compound; symmetry; theory; θCW [K]
FeRh3Al4; P4/mmm; r²SCAN; -327
monoclinic Na2Mn(CO3)(SO4); P2_1/m; r2SCAN+U; -9.8
FeAl(BO3)2; R-3; r2SCAN+U; -10
triclinic NaGdP2S6; P-1; r²SCAN; 1.3
orthorhombic Na2NiPdF8; Cmmm; r2SCAN+U; -0.060
triclinic AgMnHF6; P1; r2SCAN+U; -295
NiCr2S4; C2/m; r²SCAN; -264
hexagonal Na6MnSe4; P6_3mc; r2SCAN+rVV10; -11